Cu2MgP2O8 (space group P1, no. 1), temp. 300 K by r²SCAN -> frequency at 50% cumulative lattice thermal conductivity 62 cm⁻¹, frequency at 90% cumulative lattice thermal conductivity 175 cm⁻¹
LaCa4Sr (space group P4/mmm, no. 123) by r²SCAN -> average Bader volume of Sr 35.8 Å3, average Bader volume of Ca 39.1 Å3, average Bader volume of La 74.9 Å3